AsS2 (#5) was studied in r²SCAN+rVV10, where its CV,m at 50 K equals 20.7 J/(mol K), its CV,m at 100 K equals 40.2 J/(mol K), its CV,m at 200 K equals 60.0 J/(mol K), its CV,m at 298 K equals 67.2 J/(mol K), its CV,m at 600 K equals 72.6 J/(mol K) and its CV,m at 1000 K equals 74.1 J/(mol K).
PrCd3P3 (P63/mmc) was studied in r2SCAN, where its CV,m at 50 K equals 67.2 J/(mol K), its CV,m at 100 K equals 113.4 J/(mol K), its CV,m at 200 K equals 151.9 J/(mol K), its CV,m at 298 K equals 163.1 J/(mol K), its CV,m at 600 K equals 171.5 J/(mol K) and its CV,m at 1000 K equals 173.6 J/(mol K).